DFT results

| Compound | Symmetry | Theory | Result |
|---|---|---|---|
| BaSn | Cmcm | DFT-r2SCAN | electron phonon coupling lambda 0.15; three lowest branches share of lambda 32 %; superconducting temperature 0.00 K; superconducting temperature anisotropic 0.00 K; Sommerfeld coefficient with phonon enhancement 1.3 mJ/(K² mol of formula units); states of both spins at Fermi level 0.25 per eV per atom |
| ZnAu3Sc2 | No. 164 | DFT-HSE06 | lowest optical phonon at the zone centre (negative if imaginary) 31.44 cm⁻¹ |